PET-OMAD-S (machine-learned potential) predicts that ZrSnGeSi3N8 (R3m) has a conventional cell volume (hexagonal axes) of 430.7 Å³ and a number of atoms in the cell of 42.

r²SCAN+rVV10 predicts that monoclinic Bi₆Nb₅Se₁₆ (Cm) has a conventional cell volume (54 atoms) of 1277 Å³.

DFT-r2SCAN gives YAg5 (C2/m) a conventional cell volume (12 atoms) of 231.8 Å³.

revTPSS gives rhombohedral ordered TiPtGe₀.₅Si₀.₅ (R3m) a conventional cell volume (hexagonal axes) of 306.2 Å³ and a number of atoms in the cell of 18.

PBEsol+U gives trigonal Na₂UF₆ (P321) a conventional cell volume (Z = 1) of 115.7 Å³ and a volume per atom of 12.85 Å³.

PET-OMAD-S (machine-learned potential) predicts that orthorhombic VAl (Cmmm) (remark: doubtful: it relaxed to a cell whose proportions differ from the given one's by over 8%) has a conventional cell volume of 55.33 Å³ and a number of formula units Z of 2.

r²SCAN+rVV10 predicts that Cs3Pt2Ge2Br (F-43m) has a conventional cell volume (Z = 8) of 3243 Å³ and a volume per atom of 50.67 Å³.

PET-OMat-S (machine-learned potential) predicts that trigonal lanthanum yttrium oxide (P3m1) has a conventional cell volume of 76.06 Å³, a number of formula units Z of 1 and a volume per atom of 15.21 Å³.

MACE-MPA-0 (machine-learned potential) predicts that Hf2VMo3Si3 (Amm2) has a conventional cell volume of 281.7 Å³, a number of atoms in the cell of 18 and a volume per atom of 15.65 Å³.

DFT-r2SCAN predicts that orthorhombic LuRuAl (Pnma) has a conventional cell volume of 216.8 Å³, a number of atoms in the cell of 12 and a volume per atom of 18.07 Å³.

MACE-MPA-0+D3(BJ) (machine-learned potential) predicts that WS2 (P63/mmc) has a conventional cell volume (Z = 2) of 107.6 Å³ and a volume per atom of 17.93 Å³.

DFT-r2SCAN gives 1T-nickel ditelluride (P-3m1) a conventional cell volume of 70.17 Å³ and a number of atoms in the cell of 3.

DFT-PBE gives monoclinic lithium manganese(III) oxide (C2/m) a conventional cell volume of 75.76 Å³ and a number of formula units Z of 2.

MEAM (force field) predicts that Fe4CoNi3 (P4mm) has a conventional cell volume of 91.56 Å³ and a number of atoms in the cell of 8.

r²SCAN+rVV10 predicts that rhombohedral Rb₃Ho₃HfS₈ (R-3m) has a conventional cell volume (hexagonal axes) of 1235 Å³ and a number of formula units Z of 3.

BLYP+D3 gives trigonal ordered Zn₂Sn₀.₅Si₀.₅O₄ (P3m1) a conventional cell volume (14 atoms) of 168.4 Å³.

MEAM (force field) predicts that hcp iron (P6₃/mmc) has a conventional cell volume (2 atoms) of 23.52 Å³.

PET-OMat-S (machine-learned potential) predicts that tetragonal ordered Al₀.₂Sc₀.₈N (I4/m) has a conventional cell volume of 220.0 Å³ and a number of atoms in the cell of 20.

DFT-r2SCAN predicts that monoclinic SrMo₂H₈ (Cm) has a conventional cell volume (Z = 2) of 209.9 Å³.

vdW-DF-cx gives K4Ge(P2S6)2 (C2/c) a conventional cell volume (Z = 4) of 2127 Å³ and a volume per atom of 25.32 Å³.

r²SCAN+rVV10 gives FeAlBr6 (R3) a conventional cell volume (hexagonal axes, Z = 3) of 649.0 Å³.

DFT-r2SCAN predicts that rhombohedral ordered MnCo₂Sb₀.₅As₀.₅ (R-3m) has a conventional cell volume (hexagonal axes) of 301.7 Å³ and a number of atoms in the cell of 24.

r²SCAN+U+rVV10 predicts that tetragonal Fr₂NiI₅ (I4mm) has a conventional cell volume (Z = 2) of 728.5 Å³.

DFT-r2SCAN predicts that CaNd2ZrN4 (Fmm2) has a conventional cell volume (Z = 4) of 503.0 Å³.